- MoGdSr2O6 [P2_1/c, monoclinic]: r2SCAN+U highest phonon frequency 769 cm-1, mean phonon frequency 290 cm-1, Debye temperature of the mean phonon frequency 556 K, widest phonon gap 103 cm-1, zero point energy 53.9 meV/atom, isochoric specific heat at 298 K 0.394 J/(g K)
- β-AlIn0.25Ga0.75O3/β-Ga2O3 on β-AlIn0.25Ga0.75O3(010): a dielectric-dependent hybrid + spin-orbit coupling electron barrier from the first layer into the second -0.622 eV, theoretical first layer's gap 5.80 eV, theoretical second layer's gap 5.11 eV
- Cu2TeS [P-4m2, tetragonal]: r2SCAN meta-GGA unscreened plasma energy of free electrons 4.75 eV, least unscreened plasma energy over polarisations 3.51 eV, lowest plasmon 2.57 eV, width of clear window above plasmon 0.00 eV, plasmonic quality −ε1/ε2 at 633 nm 3.3, sunlight absorbed by an opaque piece 31 %
- Rh4Mn3Hf [Im-3m, cubic]: r2SCAN meta-GGA (remark: metallic, and in good metals electrons carry most of the heat) bulk over shear modulus 2.13, longitudinal sound speed 5.32 km/s, transverse sound speed 2.86 km/s, mean sound speed 3.19 km/s, Debye temperature 387 K, minimum lattice thermal conductivity 1.0 W/(m K)
- α-Ta2C [P-3m1, trigonal]: vdW-DF2 lattice constant a 3.174 Å, lattice constant c 5.034 Å [experiment: a = 3.1, c = 4.93 Å (hexagonal)]
- Ba2LaCu2NbO8 [I4/mcm]: r2SCAN+U energy above hull 0.0 meV/atom, density 6.65 g/cm³
- RbAuS2O8 [C2/m, monoclinic]: r2SCAN + spin-orbit coupling valence spin splitting 0.00 meV, valence spin splitting coefficient α 0.00 eV Å, conduction spin splitting 0.00 meV, conduction spin splitting coefficient α 0.00 eV Å
- Al3IrMo [P2_13, cubic]: r2SCAN meta-GGA volume 15.4 Å³/atom
- C2F6O3 [P-1], at 6 GPa: DD-RSH-CAM theoretical band gap 12.50 eV
- C4H8Cl2CoO2 [C2/c, monoclinic]: r2SCAN+rVV10 rms displacement at 298 K (Co, a) 0.128 Å, rms displacement at 298 K (Co, b) 0.106 Å, rms displacement at 298 K (Co, c) 0.123 Å, rms displacement at 298 K (H, a) 0.186 Å, rms displacement at 298 K (H, b) 0.195 Å, rms displacement at 298 K (H, c) 0.210 Å
- AuCsO2 [Cmcm, orthorhombic]: r2SCAN shifted to the HSE06 gap refractive index at 589 nm (along a) 1.65, refractive index at 589 nm (along b) 1.94, refractive index at 589 nm (along c) 2.09
- RbAsS2 [C2/c]: r2SCAN+rVV10 formation energy -0.73 eV/atom
- Mg15Al [P-6m2]: r2SCAN meta-GGA unscreened plasma energy of free electrons 6.04 eV, lowest plasmon 11.18 eV, plasmonic quality −ε1/ε2 at 633 nm 3.2, sunlight absorbed by an opaque piece 10 %, daylight through a 10 nm film 22 %, width of hyperbolic range 0.00 eV
- BaAu3Bi [C2/m]: r2SCAN+rVV10 absorption of a small sphere in water (400 to 700 nm) 22 μm²/μm³, absorption of a small sphere in water (700 to 1350 nm) 5.6 μm²/μm³
- Mg4AuGa [I422], on the lattice of Mg4CuGa: PET-OMat-S (machine-learned potential) lowest optical phonon at the zone centre (negative if imaginary) 87.75 cm⁻¹
- zinc blende ZnS, arsenic dopant on a sulfur site (As_{S}): DD-RSH-CAM zero phonon line (electron capture at charge 0) 2.50 eV, relaxation energy (electron capture at charge 0) 0.57 eV, mean phonon energy (electron capture at charge 0) 29 meV, lower bound on the Huang Rhys factor (electron capture at charge 0) 19.8, classical barrier to nonradiative capture (electron capture at charge 0) 1.62 eV, emission peak if radiative (electron capture at charge 0) 1.93 eV
- GaRuZr [Imma, orthorhombic]: r2SCAN meta-GGA formation energy -0.58 eV/atom
- BaGe2As2 [P4_2mc, tetragonal], arsenic monovacancy (V_{As}): HSE06 hybrid DFT transition level above valence band (+1/0) 0.15 eV, transition level below conduction band (+1/0) 0.55 eV, transition level above valence band (0/-1) 0.29 eV, transition level below conduction band (0/-1) 0.41 eV
- C7H19Cl2N3OPtS [Cc, monoclinic]: r2SCAN+rVV10 hole mass (normal to the bc plane) 22 m_e, hole mass (along b) 42 m_e
- AlGd3O6 [Cmc2_1, orthorhombic]: r2SCAN meta-GGA mean on site force constant (Gd) 232 N/m, mean on site force constant (Al) 433 N/m, mean on site force constant (O) 190 N/m
- Sc5Sb3N [P6_3/mcm, hexagonal]: r2SCAN meta-GGA net spin moment (with spin-orbit coupling) 1.31 μB per formula unit
- ZrVO4 [P2/c]: r2SCAN+U isochoric specific heat at 298 K 0.531 J/(g K)
- TmVO4 [I41/a]: r2SCAN meta-GGA bulk modulus 168 GPa
- BiLa2O2 [I4/mmm, tetragonal], barium dissolved at low concentration: r2SCAN meta-GGA (remark: it replaces La; with a chemical potential of -3.55 eV for the replaced atom) heat of solution from its element -2.17 eV